Within r2SCAN, Zr68P19Si8Pt5 metallic glass (remark: a learned potential made the glass; this method failed its lab check) is found to have a total thermal conductivity (600 K) of 8.00 W/(m K).